| formula | space group | method | remark | result |
|---|---|---|---|---|
| Zn₂Al₅ | C2/m, no. 12 | MACE-MPA-0 (machine-learned potential) | - | unit cell volume 227.2 Å³; number of atoms in the cell 14 |
| PbF4 | C2/c | HSE06+D3 | doubtful: two programs disagree under rev-vdW-DF2 | conventional cell volume (20 atoms) 246.3 Å³ |
| NaLiCl₂ | P4/mmm, no. 123 | PBE+D3(BJ) | - | cell volume 76.37 Å³; number of atoms in the cell 4 |
| LiBiO₂ | P4mm, no. 99 | revPBE+D3(BJ) | - | unit cell volume 54.00 Å³; number of formula units Z 1; volume per atom 13.50 Å³ |
| Mo2PS2 | R-3m | PBE+D3(BJ) | - | conventional cell volume (hexagonal axes, Z = 3) 235.7 Å³ |
| Ba₂SrPt₃Sb₃ | R32, no. 155 | r2SCAN | - | unit cell volume (hexagonal axes, 27 atoms) 782.7 Å³; volume per atom 28.99 Å³ |
| ε-FeO(OH) | Pmn2₁, no. 31 | r²SCAN+rVV10 | - | unit cell volume (8 atoms) 65.20 Å³ |
| Yb2CoNi3Si4 | C222 | r2SCAN | doubtful | cell volume V 295.6 Å³; number of formula units Z 2; volume per atom 14.78 Å³ |
| PbSi₆C₂Ge₅ | R3m, no. 160 | r²SCAN+rVV10 | - | unit cell volume (hexagonal axes) 804.6 Å³; number of atoms in the cell 42; volume per atom 19.16 Å³ |
| Ge3Si2 | Imm2 | LDA | - | unit-cell volume (20 atoms) 427.7 Å³ |
| simple cubic Bi | Pm3̄m, no. 221 | r²SCAN+rVV10 | - | cell volume V (1 atom) 33.81 Å³ |
| CrTi15N16 | Im-3m | r2SCAN | - | volume of the conventional unit cell 604.8 Å³; number of atoms in the cell 64 |
| TiZrS₄ | P3̄m1, no. 164 | CHGNet 0.3.0+D3(BJ) (machine-learned potential) | - | conventional cell volume 245.7 Å³; number of formula units Z 2; volume per atom 20.48 Å³ |
| Pt₄Pd₃Al | I4/mmm, no. 139 | r²SCAN+D3(BJ)-ATM+SOC | - | unit cell volume (16 atoms) 235.6 Å³ |
| NiCu2Sn | P4/mmm | LDA | - | unit cell volume 51.24 Å³; number of atoms in the cell 4; volume per atom 12.81 Å³ |
| Ba₂AuSi | R3m, no. 160 | PBEsol | - | unit-cell volume (hexagonal axes, Z = 3) 445.4 Å³ |
| Nb5TaIr2 | P-4m2 | r2SCAN | - | unit cell volume 136.5 Å³; number of atoms in the cell 8 |
| zinc-blende BP | F-43m | LDA | - | cell volume 90.55 Å³; number of formula units Z 4 |
| Cu₂NiWO₅ | P4/nmm, no. 129 | r²SCAN+U | - | unit-cell volume 247.5 Å³; number of atoms in the cell 18; volume per atom 13.75 Å³ |
| Ti₈AlSn₂ | C2/m, no. 12 | r2SCAN | - | volume of the conventional unit cell (22 atoms) 392.9 Å³ |
| MgPd₂Ga | P4/mmm, no. 123 | r2SCAN | - | cell volume (4 atoms) 60.44 Å³ |
| Ba₃Hf₂SnO₉ | P4/mmm, no. 123 | vdW-DF2 | - | volume of the conventional unit cell (Z = 1) 234.4 Å³; volume per atom 15.62 Å³ |
| orthorhombic YF3 | Pnma | HSE06 | - | unit cell volume 195.4 Å³; number of formula units Z 4 |
| MnSi2O6 | C2/c | r2SCAN | - | conventional cell volume (36 atoms) 389.9 Å³; volume per atom 10.83 Å³ |
| Ge₂Ga₂S₅ | P3̄m1, no. 164 | rev-vdW-DF2 | - | cell volume 173.7 Å³; number of atoms in the cell 9 |
| Tl₃ScCl₆ | Fm3̄m, no. 225 | r2SCAN | - | unit-cell volume 1299 Å³; number of formula units Z 4 |
| RbY2SbO5 | Fmmm | r2SCAN | - | cell volume V 1237 Å³; number of formula units Z 8 |
| CoAuAs₂S₂ | P2₁, no. 4 | MACE-MPA-0 (machine-learned potential) | - | unit-cell volume 203.6 Å³; number of formula units Z 2; volume per atom 16.97 Å³ |
| Fe₃Ir | P4/mmm, no. 123 | r2SCAN | - | cell volume V (Z = 1) 50.68 Å³ |
| CoCu | R3̄m, no. 166 | PET-OMat-S (machine-learned potential) | - | volume of the conventional unit cell (hexagonal axes, Z = 6) 135.8 Å³; volume per atom 11.32 Å³ |
| CaRuAl₂ | Cmcm, no. 63 | r2SCAN | - | volume of the conventional unit cell (16 atoms) 319.2 Å³ |
| GaAl₄N₅ | I4/m, no. 87 | MS0 | - | volume of the conventional unit cell 168.9 Å³; number of formula units Z 2; volume per atom 8.446 Å³ |